Calculated properties

- Zn2Hg2SSe3 (space group P3m1): PBEsol+U cell volume V 194.1 Å³, number of formula units Z 1, volume per atom 24.27 Å³
- CuGeAsSe (space group R3m): vdW-DF3-opt2 cell volume V (hexagonal axes) 264.3 Å³, number of atoms in the cell 12, volume per atom 22.03 Å³
- Rb2CuMnCl6 (space group P42/mnm): PBE cell volume V (20 atoms) 527.8 Å³
- YbAu2Si2 (space group I4/mmm): PBEsol cell volume V (10 atoms) 181.1 Å³, volume per atom 18.11 Å³
- InAl4As2Sb3 (space group Cm): r²SCAN cell volume V (20 atoms) 556.4 Å³, volume per atom 27.82 Å³
- H2AsPZrO6 (space group P3): LDA cell volume V 133.8 Å³, number of atoms in the cell 11
- half-Heusler MgPtSn: LDA cell volume V (12 atoms) 242.3 Å³
- zircon lutetium orthovanadate: MS2 cell volume V (24 atoms) 306.0 Å³
- Sr2CuFeO3Se (space group P4/nmm): r²SCAN cell volume V (Z = 2) 248.7 Å³
- Al4SbAs3 (space group P-43m): PBE cell volume V 201.1 Å³, number of formula units Z 1, volume per atom 25.14 Å³
- TaRh2Al3 (space group P4/mmm): optB86b-vdW cell volume V 86.46 Å³, number of formula units Z 1
- HfZrN2 (space group P63/mmc): r²SCAN cell volume V (8 atoms) 94.64 Å³, volume per atom 11.83 Å³
- WRh3As5 (space group P21/m): r2SCAN+rVV10 cell volume V 1225 Å³, number of atoms in the cell 72
- CuVN2 (space group R-3m): TM cell volume V (hexagonal axes) 109.4 Å³, number of formula units Z 3
- Y5Ag2Si2 (space group Cmce): r²SCAN cell volume V (36 atoms) 883.4 Å³, volume per atom 24.54 Å³
- GaAl3P2Sb2 (space group Amm2): PBEsol cell volume V 390.1 Å³, number of atoms in the cell 16